Simulation summary

| Compound | Symmetry | Case | Method | Result |
|---|---|---|---|---|
| trigonal CdMnSnCl6 | P-31c, trigonal | - | r2SCAN+U+rVV10 | energy above the hull (EAH) 27 meV per atom; density 3.60 g cm⁻³; E_form (SOC) -1.346 eV/atom |
| tetragonal BaPd2InSi | P4/nmm, tetragonal | - | r2SCAN | electric field gradient (EFG) V_zz at barium nuclei 3.35 ×10²¹ V/m²; (V_xx − V_yy)/V_zz at the Ba site 0.00; magnitude of the Ba quadrupole coupling constant 19.1 MHz; highest nuclear quadrupole resonance frequency of barium 9.55 MHz; electric field gradient (EFG) V_zz at indium nuclei -4.12 ×10²¹ V/m²; (V_xx − V_yy)/V_zz at the In site 0.00 |
| monoclinic Rb3MnS3 | P21/c, monoclinic | - | r2SCAN+rVV10 | cell volume per atom 29.9 Å³/atom |
| Y2MoCrSi2C | Cm | (001) surface, ending in Si over Y and Cr | r2SCAN | work function 3.66 eV |